Crystal, Space group, Case, Functional, Total energy per atom referenced to zero strain [meV per atom], Uniaxial normal stress (compression negative) [GPa]
hexagonal Rb3Sb, P63/mmc, -3% uniaxial deformation along [1-100], revPBE+D3, 2.091, -0.457